First-principles data

Q: What does r2SCAN meta-GGA give for ordered Hf0.75Zr0.25N (Pm-3m)?
A: The unit cell volume (8 atoms) is 93.60 Å³ and the volume per atom is 11.70 Å³.

Task: estimate the r2SCAN meta-GGA result for AlWTi2 (P4/mmm).
Answer: unit cell volume 64.41 Å³ and number of atoms in the cell 4

Q: What does MACE-MPA-0 (machine-learned potential) give for AlLaP2O6 (R-3m)?
A: The unit cell volume (hexagonal axes, 30 atoms) is 354.2 Å³ and the volume per atom is 11.81 Å³.

Q: What does r2SCAN meta-GGA give for TiZrN2 (P4/mmm)?
A: The unit cell volume is 43.68 Å³ and the number of formula units Z is 1.